[r2SCAN with HSE06 band edges] YGG (yttrium gallium garnet), Ga on the Y site (Ga(Y)), in the growth that favours it most (remark: further charges may be stable): formation energy with Fermi level at valence band top (charge 0) = 1.82 eV, formation energy with Fermi level at valence band top (charge -1) = 6.66 eV, formation energy with Fermi level at valence band top (charge -2) = 11.23 eV
[r2SCAN+rVV10] RbLiNpSe3 in P21/m: sizes of spin moments (with spin-orbit coupling, Np) = 2.84 μB
[DFT (PBEsol)] Sb4BNAs4 in I-4: lowest optical phonon at the zone centre (negative if imaginary) = 65.69 cm⁻¹
[r2SCAN meta-GGA] YMn2Ga2C in P4/mmm: electrons per atom (filled shells, Ga 4p) = 2.4, band centre from the Fermi level (filled shells, Ga 4p) = -3.04 eV, electrons per atom (filled shells, C 2p) = 3.4, band centre from the Fermi level (filled shells, C 2p) = -3.98 eV